Simulation summary

DFT (PBE) gives MnMgF4 (Cmmm) a cell volume of 149.4 Å³, a number of atoms in the cell of 12 and a volume per atom of 12.45 Å³.
DFT (r2SCAN) gives Ir3Si4 (Pnma) a cell volume of 406.3 Å³, a number of formula units Z of 4 and a volume per atom of 14.51 Å³.
DFT (r2SCAN) gives Al4NP2Sb (Pmm2) a cell volume of 152.1 Å³ and a number of atoms in the cell of 8.
r²SCAN+rVV10 predicts that ThNaRbBr6 (P-31c) has a cell volume of 690.3 Å³, a number of atoms in the cell of 18 and a volume per atom of 38.35 Å³.
DFT (PBEsol) predicts that Zn2Ag2Ca (I4/mmm) has a cell volume of 194.3 Å³, a number of formula units Z of 2 and a volume per atom of 19.43 Å³.
DFT (LDA) gives Ni2CoSi6 (Immm) a cell volume of 225.2 Å³, a number of atoms in the cell of 18 and a volume per atom of 12.51 Å³.
DFT (PBEsol) gives Al a cell volume (4 atoms) of 64.85 Å³.
DFT (r2SCAN) gives Ni4LaSi (Cmmm) a cell volume (12 atoms) of 169.6 Å³ and a volume per atom of 14.13 Å³.